Task: estimate the GW (G0W0 from r²SCAN) result for hafnium titanate in P2₁2₁2.
Answer: calculated least direct gap 4.53 eV, quasiparticle weight at valence top 0.74, quasiparticle weight at conduction bottom 0.73, calculated band gap with spin-orbit coupling 4.53 eV and calculated least direct gap with spin-orbit coupling 4.53 eV
As measured, HfTiO4 (orthorhombic, Pbcn) has an optical gap of 3.42 eV (film, annealed, indirect allowed transition, XPS Hf:Ti 0.38:0.62, optical absorption).

Task: estimate the GW (G0W0 from r²SCAN) result for BaTa₆O₁₆ in Amm2.
Answer: calculated least direct gap 4.72 eV, quasiparticle weight at valence top 0.75, quasiparticle weight at conduction bottom 0.81, calculated band gap with spin-orbit coupling 3.97 eV and calculated least direct gap with spin-orbit coupling 4.69 eV

Task: estimate the hybrid DFT (HSE06) result for BiNF3 in C2/c.
Answer: calculated least direct gap 6.57 eV, calculated band gap with spin-orbit coupling 5.86 eV and calculated least direct gap with spin-orbit coupling 5.86 eV

Q: What does hybrid DFT (HSE06) give for K₂Pb₂Ti₂O₇ in P3̄?
A: The calculated least direct gap is 4.46 eV, the calculated band gap with spin-orbit coupling is 4.00 eV and the calculated least direct gap with spin-orbit coupling is 4.12 eV.

Task: estimate the HSEsol result for CaZnIn(OH)S₃ in P3̄m1.
Answer: calculated least direct gap 0.12 eV, calculated band gap with spin-orbit coupling 0.09 eV, density 3.78 g/cm³ and energy above competing phases 146 meV/atom

Q: What does hybrid DFT (HSE06) give for RaFe2(P2O7)2 in P-1?
A: The calculated least direct gap is 4.13 eV and the calculated band gap with spin-orbit coupling is 4.11 eV.

Q: What does hybrid DFT (HSE06) give for aragonite-type lanthanum borate?
A: The calculated least direct gap is 6.72 eV and the calculated band gap with spin-orbit coupling is 6.68 eV.

Q: What does GW (G0W0 from r²SCAN) give for aluminum monotelluride in P6₃/mmc?
A: The calculated least direct gap is 2.94 eV, the quasiparticle weight at valence top is 0.78, the quasiparticle weight at conduction bottom is 0.79, the calculated band gap with spin-orbit coupling is 1.87 eV and the calculated least direct gap with spin-orbit coupling is 2.88 eV.

Q: What does hybrid DFT (HSE06) give for erbium trihydride in P3̄c1 (remark: 4f levels left out)?
A: The calculated least direct gap is 0.15 eV.

Task: estimate the hybrid DFT (HSE06) result for Rb2Cu2CdCl6 in C2/m.
Answer: calculated least direct gap 2.67 eV and calculated band gap with spin-orbit coupling 2.65 eV

Q: What does hybrid DFT (HSE06) give for PbVTeO₆ in P3̄1c?
A: The calculated least direct gap is 2.85 eV and the calculated band gap with spin-orbit coupling is 2.84 eV.

Q: What does r²SCAN+rVV10 give for Bi2ZnF12 in P-1?
A: The calculated least direct gap is 2.75 eV and the calculated band gap with spin-orbit coupling is 2.78 eV.

Task: estimate the hybrid DFT (HSE06) result for Ga(OH)₂F in C2.
Answer: calculated least direct gap 6.00 eV

Q: What does hybrid DFT (HSE06) give for HgZn₂Be₂Te₅ in I4̄m2?
A: The calculated least direct gap is 1.98 eV and the calculated band gap with spin-orbit coupling is 1.71 eV.

Q: What does GW (G0W0 from r²SCAN) give for karrooite (MgTi2O5) in Cmcm?
A: The calculated least direct gap is 4.98 eV, the quasiparticle weight at valence top is 0.75 and the quasiparticle weight at conduction bottom is 0.74.
In the lab, it shows a band gap of 3.4 eV (pseudobrookite).

Task: estimate the hybrid DFT (HSE06) result for Ga₂GeO₅ in P1̄.
Answer: calculated least direct gap 4.76 eV

Task: estimate the hybrid DFT (HSE06) result for KLi₂MoF₆ in C2.
Answer: calculated least direct gap 4.61 eV

Q: What does hybrid DFT (HSE06) give for Li₄PtRhO₆ in C2?
A: The calculated least direct gap is 1.65 eV.

Task: estimate the hybrid DFT (HSE06) result for C₁₀H₈CdCl₂I₂N₂ in P2₁/c.
Answer: calculated least direct gap 3.77 eV, calculated band gap with spin-orbit coupling 3.46 eV and calculated least direct gap with spin-orbit coupling 3.67 eV

Task: estimate the r²SCAN+rVV10 result for Cs₃TlAu₆S₅ in P31m.
Answer: calculated least direct gap 2.64 eV and calculated band gap with spin-orbit coupling 2.40 eV

Task: estimate the hybrid DFT (HSE06) result for Ba₈Ti₃Nb₄O₂₄ in P3̄m1.
Answer: calculated least direct gap 3.51 eV, density 6.25 g/cm³ and energy above competing phases 10 meV/atom

Q: What does hybrid DFT (HSE06) give for OsSiS in Pmn2₁?
A: The calculated least direct gap is 1.76 eV and the calculated band gap with spin-orbit coupling is 1.19 eV.

Q: What does hybrid DFT (HSE06) give for C₇H₈N₂OS₂ in P1̄?
A: The calculated least direct gap is 2.91 eV and the calculated band gap with spin-orbit coupling is 2.59 eV.

Task: estimate the hybrid DFT (HSE06) result for Suzuki phase Na₆CdCl₈.
Answer: calculated least direct gap 5.58 eV, calculated band gap with spin-orbit coupling 5.58 eV, density 2.45 g/cm³ and energy above competing phases -9 meV/atom